Calculated properties

| compound | space group | system | method | remark | enthalpy of formation [eV atom⁻¹] | experiment |
|---|---|---|---|---|---|---|
| cubic AgBC₄N₄ | P4̄3m | - | HSE06 hybrid DFT | - | 0.3 | - |
| tetragonal CoZnZr₂ | P4/mmm | - | DFT-LDA | not the ground state; doubtful: it includes the strain energy of another functional's geometry | -0.3 | - |
| monoclinic ordered Cd₀.₂₅Zn₀.₂₅Hg₀.₅Se₀.₇₅Te₀.₂₅ | Cm | - | WC | - | -0.3 | - |
| rhombohedral F₂HK | R3̄m | - | r2SCAN meta-GGA | - | -2.4 | F2HK (α, I4/mcm): formation enthalpy -221.72 kcal/mol (298 K) |
| YRhTe | F-43m | - | DFT (PBEsol) | - | -1.1 | - |
| tetragonal Cr₂F₁₁KRa₂ | I4/mmm | - | r²SCAN+U | - | -3.5 | - |
| rhombohedral PSb₂Sn₄ | R3̄m | - | r²SCAN+rVV10 | - | 0.0 | - |
| monoclinic In₄LaO₁₂Y₃ | Pm | - | r2SCAN meta-GGA | - | -2.8 | - |
| hexagonal Ge₆HfPt₆ | P6/mmm | - | PET-OMat-S (machine-learned potential) | - | -0.3 | - |
| β-UO3 | P21 | - | HSEsol | - | -3.2 | formation enthalpy -1220 kJ/mol (β) |
| hexagonal S₈Ta₅ | P6₃/mmc | - | r2SCAN meta-GGA | - | -1.2 | - |
| tetragonal MnPo₅Zn₄ | I4̄ | - | r²SCAN+rVV10 | - | -0.3 | - |
| tetragonal AgBiOS | P4/nmm | - | r2SCAN meta-GGA | - | -0.7 | - |
| tetragonal HgPbTe₂ | P4/mmm | - | r2SCAN meta-GGA | - | 0.0 | - |
| monoclinic CHfMgNb | P2/c | superlattice period 2 + 2 | PET-MAD-S 1.6 (machine-learned potential) | - | -0.5 | - |
| β-Ge₂Mo | I4/mmm | - | r2SCAN meta-GGA | - | -0.1 | - |
| orthorhombic B₂CoSc | Cmcm | - | DFT (PBEsol) | - | -0.7 | - |
| rhombohedral Ge₈Rb₇Te₁₂Tl | R3 | non-spin-polarized | r²SCAN+rVV10 | - | -0.5 | - |
| monoclinic Cl₆OsPb | C2/c | - | r²SCAN+rVV10 | - | -1.0 | - |
| Al8P5As3 | Pm | - | MACE-MPA-0 (machine-learned potential) | - | -0.6 | - |
| monoclinic Eu₄K₂Na₂O₁₃Ta₂ | C2/c | - | r2SCAN meta-GGA | - | -2.9 | - |
| Fe2HfSe4 | R-3m | - | r²SCAN+rVV10 | - | -0.9 | - |
| monoclinic BiNa₃S₆Sm₂ | C2/m | - | r2SCAN meta-GGA | - | -1.7 | - |
| tetragonal PtSi₂SnSr | I4mm | - | r2SCAN meta-GGA | - | -0.6 | - |
| Hf3ZrCu2 | P4mm | - | r2SCAN meta-GGA | - | -0.1 | - |
| orthorhombic PtRhY | Imma | - | optB88-vdW | - | -1.0 | - |
| monoclinic ordered K₁.₅Na₀.₅AmO₃ | C2/c | - | r2SCAN meta-GGA | - | -2.4 | - |
| orthorhombic Ag₂BaS₄Si | I222 | - | r²SCAN+D3(BJ) | doubtful: it includes the strain energy of another functional's geometry | -1.1 | - |
| monoclinic Ba₂CuO₆Te | C2/m | - | HSE06, corrected for spin-orbit coupling | - | -1.8 | - |
| triclinic Cd₂HgSSe₂ | P1 | - | DFT (PBEsol) | - | -0.5 | - |
| triclinic Cu₁₁O₂₆V₆ | P1̄ | - | r2SCAN meta-GGA | - | -1.6 | - |
| orthorhombic Nb₃Ti₅ | Pmm2 | - | r2SCAN meta-GGA | - | 0.1 | - |